First-principles data

- Al_Si substitutional impurity at the Ti₅Si₃(101̄1)∥Si(001) interface, impurity sheet density 0.56×10¹⁴ cm⁻²: r2SCAN (remark: another sort of site lies lower; a nearly equal site gives another shift; the contact is strongly strained; the reference site may not be converged; an idealized interface; this method failed its lab check) segregation energy relative to bulk silicon -1.17 eV, interface segregation energy with respect to a bulk-like site in Ti₅Si₃ -1.77 eV
- W substituting for Ti at the TiSi(101)/Si(001) interface, impurity sheet density 1.69×10¹⁴ cm⁻²: r2SCAN (remark: an idealized interface; this method failed its lab check) interface segregation energy with respect to a bulk-like site in TiSi -0.08 eV, electron Schottky barrier height shift, doped minus undoped -0.08 eV
- interfacial Si occupying the Ga site at the Pt(001)/GaAs(001) contact, impurity sheet density 1.56×10¹⁴ cm⁻²: HSE06 (remark: the reference site may not be converged; a lone dopant may differ; an idealized interface; the same calculation in r2SCAN failed its lab check on Si and Ge) interface segregation energy with respect to a bulk-like site in GaAs -1.93 eV
- Ti in place of Mo at the interface of MoSi2(110) on Si(001), 0.56×10¹⁴ per cm²: r2SCAN (remark: another sort of site lies lower; an idealized interface; this method failed its lab check) interface segregation energy with respect to a bulk-like site in MoSi₂ -0.33 eV, electron Schottky barrier height shift, doped minus undoped -0.02 eV
- Ge(001)/NiGe(001) heterointerface with As atoms occupying Ge sites, impurity sheet density 1.03×10¹⁴ cm⁻²: r2SCAN (remark: the contact is strongly strained; the reference site may not be converged; an idealized interface; this method failed its lab check) segregation energy relative to bulk germanium -1.01 eV, interface segregation energy with respect to a bulk-like site in NiGe -0.51 eV, site energy inside NiGe with respect to that inside Ge -0.51 eV
- Te replacing N at the interface between Al₀.₂₅Ga₀.₇₅N and the GaN(0001) substrate, impurity sheet density 2.85×10¹⁴ cm⁻²: HSE06 interface segregation energy with respect to a bulk-like site in GaN -0.02 eV, interface segregation energy with respect to a bulk-like site in Al₀.₂₅Ga₀.₇₅N -0.23 eV, ΔE for solute transfer (bulk GaN → bulk Al₀.₂₅Ga₀.₇₅N) 0.21 eV, band offset shift (Al₀.₂₅Ga₀.₇₅N − GaN) 0.11 eV
- substitutional Sb on the Ge site at the GeO₂/Ge(001) interface, impurity sheet density 1.55×10¹⁴ cm⁻²: HSE06 (remark: an idealized interface; this method failed its lab check) segregation energy relative to bulk germanium 0.01 eV
- N in place of Si at the interface of TiSi(001) on Si(111), 1.95×10¹⁴ per cm²: HSE06 (remark: another sort of site lies lower; the contact is strongly strained; a lone dopant may differ; an idealized interface; the same calculation in r2SCAN failed its lab check) segregation energy relative to bulk silicon -1.71 eV, interface segregation energy with respect to a bulk-like site in TiSi -1.23 eV, site energy inside TiSi with respect to that inside Si -0.48 eV
- Si→C substitution at the CoSi₂/Si(111) interface (type B), impurity sheet density 1.95×10¹⁴ cm⁻²: r2SCAN (remark: another sort of site lies lower; a nearly equal site gives another shift; the contact is strongly strained; a lone dopant may differ; an idealized interface; this method failed its lab check) segregation energy relative to bulk silicon 0.03 eV, interface segregation energy with respect to a bulk-like site in CoSi₂ -1.60 eV, site energy inside CoSi₂ with respect to that inside Si 1.64 eV
- Pt substituting for Ni at the NiSi(212)/Si(001) interface, impurity sheet density 1.69×10¹⁴ cm⁻²: r2SCAN (remark: the contact is strongly strained; an idealized interface; this method failed its lab check) interface segregation energy with respect to a bulk-like site in NiSi -0.23 eV
- Al in place of In at the interface of TiN(001) on InP(001), 0.72×10¹⁴ per cm²: r2SCAN (remark: an idealized interface; this method failed its lab check on Si and Ge) interface segregation energy with respect to a bulk-like site in InP -0.21 eV
- Sb_Ge substitutional impurity at the NiGe(010)∥Ge(001) interface, impurity sheet density 1.55×10¹⁴ cm⁻²: r2SCAN (remark: the reference site may not be converged; a lone dopant may differ; an idealized interface; this method failed its lab check) segregation energy relative to bulk germanium -0.93 eV, interface segregation energy with respect to a bulk-like site in NiGe -0.42 eV, site energy inside NiGe with respect to that inside Ge -0.51 eV